First-principles data

We ran DFT-r2SCAN on tetragonal Ga5CrLa (P4/mmm, no. 123) and found that its total spin moment per formula unit is 0.00 μB. When rhombohedral DyCsTe2 (R-3m, no. 166) is calculated with DFT-HSE06 (remark: 4f moments left out), the total spin moment per formula unit is 0.00 μB. We ran DFT (LDA) on rhombohedral VKSe2 (R3m, no. 160) (remark: another spin order may be lower) and found that its total spin moment per formula unit is 2.00 μB. We ran DFT-r2SCAN on monoclinic Zn2HgO3 (C2/c, no. 15) and found that its total spin moment per formula unit is 0.00 μB. We ran DFT-r2SCAN on triclinic K6Pt2AuHS4O12Cl4 (P1, no. 1) and found that its total spin moment per formula unit is 0.00 μB. We ran r2SCAN+U on trigonal CrZnAgF6 (P-31c, no. 163) and found that its total spin moment per formula unit is 3.00 μB. We ran DFT-r2SCAN on trigonal NiTi (P31m, no. 157) and found that its total spin moment per formula unit is 0.00 μB. When hexagonal Ga2PtPdTi2 (P-6m2, no. 187) is calculated with DFT-r2SCAN, the total spin moment per formula unit is 0.00 μB. When Co2P2O7 (C2/m) is calculated with DFT-PBEsol (remark: other calculations of this phase find no net moment), the total spin moment per formula unit is 6.00 μB. When wurtzite NH4F is calculated with rev-vdW-DF2, the total spin moment per formula unit is 0.00 μB. We ran r2SCAN+rVV10 on CsInBr3 (I4/m) and found that its total spin moment per formula unit is 0.00 μB. When HfVS2Se2 (C2/m) is calculated with MVS (remark: another spin order may be lower), the total spin moment per formula unit is 1.01 μB. We ran DFT-r2SCAN on rhombohedral ScYSe2 (R-3m, no. 166) and found that its total spin moment per formula unit is 0.00 μB. We ran DFT-r2SCAN on CdP2H (C2/c) and found that its total spin moment per formula unit is 0.00 μB. When monoclinic PuTl2RbF6 (P2_1/c, no. 14) is calculated with DFT-r2SCAN, the total spin moment per formula unit is 5.0 μB. When tetragonal Pt2LaO4 (I4_1/a, no. 88) is calculated with DFT-PBE, the total spin moment per formula unit is 0.00 μB.